Calculated properties

| crystal | space group | theory | R(450 nm) [%] | R(550 nm) [%] | R(633 nm) [%] | R(650 nm) [%] |
|---|---|---|---|---|---|---|
| Tl3Au2Br7 | I4/mmm | r2SCAN+rVV10 | 14 | 11 | 19 | 23 |
| BaIr2In3 | Cmcm | r2SCAN | 37 | 47 | 48 | 48 |
| Pd6PtCu5 | Cmmm, orthorhombic | r2SCAN | 57 | 64 | 68 | 69 |
| Rh3Zn2Al | Cmmm, orthorhombic | r2SCAN | 49 | 48 | 49 | 49 |
| MgPdZnGa2 | P21/m | r2SCAN | 66 | 61 | 64 | 65 |
| SrPd4Au2 | I4/mmm, tetragonal | r2SCAN | 45 | 51 | 55 | 55 |
| Ca5In2Ga2 | Cmce, orthorhombic | r2SCAN | 58 | 55 | 53 | 53 |
| RhTi2Se4 | C2/m | r2SCAN | 39 | 38 | 46 | 47 |
| La2Pt3AgZn4 | P-4m2, tetragonal | r2SCAN | 46 | 52 | 61 | 63 |
| ScFe4P12 | Im-3 | r2SCAN | 45 | 44 | 44 | 44 |
| Nb7W | I4/mmm, tetragonal | r2SCAN | 57 | 55 | 57 | 57 |
| TaPd5As | P4/mmm, tetragonal | r2SCAN | 55 | 55 | 60 | 60 |
| La2Cu5Ge3 | Ibam, orthorhombic | r2SCAN | 43 | 42 | 48 | 50 |
| Mg2Ni2Sn | C2/c | r2SCAN | 53 | 56 | 59 | 59 |
| Ca2Y2Pt3 | R-3m, rhombohedral | r2SCAN | 50 | 54 | 48 | 47 |
| Nd2Zn6Ge3 | P-62m | r2SCAN | 61 | 60 | 60 | 60 |
| BaLa4Sb5 | Immm | r2SCAN+rVV10 | 34 | 29 | 30 | 30 |
| Y2MgCu9 | R-3m, rhombohedral | r2SCAN | 55 | 62 | 66 | 66 |
| Y5As4Se | Immm | r2SCAN | 35 | 33 | 31 | 31 |
| Sn2GeTe3 | Immm, orthorhombic | r2SCAN+rVV10 | 77 | 70 | 79 | 79 |
| Ce2Ir3Be | R-3m, rhombohedral | r2SCAN | 56 | 58 | 59 | 60 |
| SrMg2Al2 | I4/mmm, tetragonal | r2SCAN | 54 | 56 | 64 | 65 |
| La2Pt6P3 | I4_1/amd, tetragonal | r2SCAN | 41 | 43 | 49 | 50 |
| Pd6PtSi | R-3 | r2SCAN | 51 | 59 | 63 | 63 |